Simulation summary

crystal; symmetry; case; theory; remark; result
NiTe; #166; -; r²SCAN+rVV10; -; calculated electronic band gap 0.00 eV
Cr₂CoSe₄; #12; (100)-oriented surface, top layer Cr, then Se; r2SCAN; -; "μ_loc (topmost Cr atoms) 2.82 μB; μ_loc (topmost Co atoms) 2.28 μB"
Al₂TbGe₂; #164; -; r2SCAN; -; "plasma energy ħω_p along a 5.7 eV; ħω_p,c 1.9 eV"
amorphous Sb50S28Te22; -; -; r²SCAN with HSE06's shift; a learned potential made the glass; refractive index (1550 nm) 4.291
PaScCd₂O₆; #146; -; r2SCAN; -; "V_zz at the Sc nucleus 0.38 ×10²¹ V/m²; EFG asymmetry (Sc) 0.00; abs(C_Q) for Sc 2.00 MHz; highest nuclear quadrupole resonance frequency of scandium 0.429 MHz; V_zz at the Pa nucleus 3.85 ×10²¹ V/m²; EFG asymmetry (Pa) 0.00"
MoVTiO₆; #102; -; r²SCAN+U; -; "mean V spin moment together with the spin it induces in its surroundings 2 μB; mean Mo spin moment together with the spin it induces in its surroundings 1 μB"
NiBa₂TeO₆; #166; -; r²SCAN+U; -; largest on-site spin moment (sphere-integrated) 1.68 μB
amorphous Al₀.₅₆P₀.₂₄Si₀.₁₃La₀.₀₇O₁.₈₀₅; -; -; r²SCAN+rVV10; a learned potential made the glass; mass per unit volume 3.07 g/cm³
SnTiSe₃; #62; -; r²SCAN+rVV10; -; formation energy per atom -0.96 eV per atom
AlSrSbO₅; #15; -; r²SCAN shifted to the HSE06 gap; -; "refractive index in the long-wavelength limit 1.76; electronic dielectric constant 3.09; refractive index at a wavelength of 589 nm 1.78; optical birefringence (λ → ∞) 0.030; double refraction for 589 nm light 0.030; Abbe number (ν_d) 51"
Y₈Te₃Se₃S; #166; -; r²SCAN+rVV10; -; "Y 4d PDOS per atom integrated over occupied states 2.3; Te 5s PDOS per atom integrated over occupied states 1.6; E_F-referenced center of mass of the occupied Te 5s partial DOS -12.85 eV; Te 5p PDOS per atom integrated over occupied states 4.5; E_F-referenced center of mass of the occupied Te 5p partial DOS -4.46 eV; Se 4p PDOS per atom integrated over occupied states 4.5"
Fr2MoOF5; I4mm; -; r²SCAN+U; -; "depth of the other spin channel's band edge below the valence band maximum 2.48 eV; energy of the other spin channel's band edge above the conduction band minimum 0.59 eV"
Re₂La₃O₁₀; #12; -; r2SCAN; -; "valence-band hole effective mass at an angle of 18° to the reciprocal axis a* 8.5 m0; effective mass of holes in the b direction 10 m0; effective hole mass along a direction tilted 18° from the c axis 42 m0"
CuCaTeF; #129; -1.5% biaxial strain in the (001) plane; HSE06; -; lowest zone-center optical phonon frequency (negative if imaginary) 60.19 cm^-1
CaCuSn3; Cmmm; -; r2SCAN; -; "⟨q_Bader⟩(Ca) 1.40 e; ⟨q_Bader⟩(Cu) -0.42 e; ⟨q_Bader⟩(Sn) -0.33 e"
BiScS3; R3c; electrons; r²SCAN + spin-orbit coupling; The undoped crystal's own electrons and holes change the coefficient by 10 μV/K or more up to 10¹⁸ per cm³ at 900 K, and the second set's often at heavier doping and lower temperature too. Those values hang on the gap, and on giving electrons and holes the same relaxation time. r2SCAN usually makes a gap too narrow. HSE06 gives these bands a gap of 1.61 eV; maximum PF/τ at 300 K with a Seebeck coefficient of at least 100 μV/K in magnitude 5.1 ×10¹⁰ W/(m K² s)
AmCoFrSe₃; #63; -; r²SCAN+rVV10; -; formation energy per atom -1.27 eV per atom
PtSrBaSi; #160; -; r²SCAN+rVV10; -; "R(450 nm) 43 %; R(550 nm) 50 %; R(633 nm) 58 %; R(650 nm) 59 %"
Ti3Co2Ir; P4/mmm; -; r2SCAN; -; "Ti 3d PDOS per atom integrated over occupied states 2.9; E_F-referenced center of mass of the occupied Ti 3d partial DOS -2.58 eV; Co 3d PDOS per atom integrated over occupied states 7.7; E_F-referenced center of mass of the occupied Co 3d partial DOS -2.77 eV; Ir 5d PDOS per atom integrated over occupied states 8.0; E_F-referenced center of mass of the occupied Ir 5d partial DOS -4.08 eV"
Cu/GaAs(100); -; -; r2SCAN; -; specific interfacial energy 1.27 J/m2
Zr₃ON; #155; -; SevenNet-0 (machine-learned potential); -; formation energy per atom -1.73 eV per atom
half-Heusler SnCoV; -; -; r2SCAN; signs depend on the cell's orientation; r41 Pockels coefficient -2.13 pm/V
Fm-3m Pt(111) on P-6m2 NbN(10-10), fit 2; -; -; r²SCAN+rVV10; -; "ideal work of separation 2.96 J/m2; shortest interfacial contact distance 2.02 Å; work function difference (Pt minus NbN) 0.114 eV"
CaYGa3O7; Cmm2; -; r2SCAN; signs depend on the cell's orientation; "second-harmonic generation coefficient d32 0.45 pm/V; second-harmonic generation coefficient d31 -0.13 pm/V; second-harmonic generation coefficient d33 -0.13 pm/V"